Computed values

We ran DFT-r2SCAN on Y2CuZn5 (Cmcm) and found that its nearest neighbours (Cu–Zn) is 2.42 Å, its nearest neighbours (Zn–Zn) is 2.48 Å and its nearest neighbours (Y–Zn) is 2.99 Å. We ran r²SCAN shifted to the HSE06 gap on Bi7ScTi6O24 (P1) and found that its onset of direct absorption at 1 per μm is 4.20 eV, its calculated onset above band gap is 0.62 eV, its onset of direct absorption at 10 per μm is 4.57 eV, its direct absorption at 589 nm is 0.00 per μm and its efficiency of an ideal solar cell 0.5 μm thick by direct absorption is 0.0 %. We ran r²SCAN+U on CuFeF5 (P-1) (remark: has imaginary modes; without LO-TO splitting) and found that its top optical phonon is 590 cm-1. We ran DFT-r2SCAN on tetragonal AgAu5Al (No. 123) and found that its states at the Fermi level is 0.26 per eV per atom. We ran DFT-HSE06 on Sc2Co3Ga (R-3m) (+1% uniaxial strain along [1-100], other dimensions held) and found that its lowest optical phonon at the zone centre (negative if imaginary) is 89.78 cm⁻¹. When orthorhombic HfZr2Ni2AuZn3 (No. 38) is calculated with DFT-r2SCAN, the absorption of a small sphere in water (400 to 700 nm) is 13 μm²/μm³ and the absorption of a small sphere in water (700 to 1350 nm) is 5.2 μm²/μm³. We ran DFT-PBEsol on ramsdellite TiO2 (Pnma) (+2.4% biaxial strain in the (100) plane) (remark: without LO-TO splitting) and found that its top optical phonon is 814 cm-1. Measurements on unstrained TiO2 (rutile, P42/mnm) find a highest zone-centre phonon of 826 cm⁻¹ (B2g, highest Raman-active mode). We ran TASK on Al4N3P (Pm) and found that its mean electron mass is 0.29 m_e. When IrGe2 (I4/mcm) is calculated with DFT-r2SCAN, the absorption of a small sphere in water (400 to 700 nm) is 14 μm²/μm³ and the absorption of a small sphere in water (700 to 1350 nm) is 6.3 μm²/μm³. When cubic Ti3Mo5 (No. 229) is calculated with SevenNet-l3i5 (machine-learned potential), the energy of formation is -0.2 eV/atom. We ran DFT-r2SCAN on tetragonal SrPt2SnSi (No. 129) and found that its calculated band gap with spin-orbit coupling is 0.00 eV. When orthorhombic vanadium monoxide (No. 59) (start: r²SCAN) is calculated with G0W0@r²SCAN, the band gap by G0W0 from r2SCAN is 2.34 eV, the least direct gap within one spin by G0W0 from r2SCAN is 2.68 eV, the splitting of the conduction edge between the spins by G0W0 from r2SCAN is 0.00 eV and the splitting of the valence edge between the spins by G0W0 from r2SCAN is 0.00 eV.